DFT results

crystal	space group	theory	remark	density of states within about 0.2 eV of the Fermi energy [states/eV per atom]
NaAlGe	P4/nmm, #129	LDA+SOC	-	0.146
AlTaTe₄	P2/m, #10	r²SCAN	doubtful: the k-mesh, or the interpolation on it, may be too coarse	0.260